Computed values

orthorhombic SnCu2S3 (Imm2) by r2SCAN → real dielectric function ε_1(633 nm) 6.0, imaginary permittivity ε″ at 633 nm 5.1
Ruddlesden-Popper Ru2Ca3O7 by PBEsol+U (remark: signs depend on the cell's orientation) → e34 coefficient 0.03 C/m2, e36 coefficient 0.03 C/m2
monoclinic Zn3SeS2 (Cc), electrons in the conduction band by HSE06+SOC → Seebeck coefficient α for a doping density of 1e+18/cm³ at 600 K -364 μV/K, Seebeck coefficient α for a doping density of 1e+19/cm³ at 600 K -178 μV/K, Seebeck coefficient α for a doping density of 1e+20/cm³ at 600 K -54 μV/K
orthorhombic GaBi3S6 (Cmc21), v_S, Wyckoff site 8b, x = 0.16, y = 0.03, z = 0.29, growth conditions minimizing the defect formation energy by r²SCAN+rVV10 with HSE06 band edges (remark: further charges may be stable) → ΔE_f(q = +2) with the Fermi energy at the VBM -1.96 eV, ΔE_f(q = 0) with the Fermi energy at the VBM 1.22 eV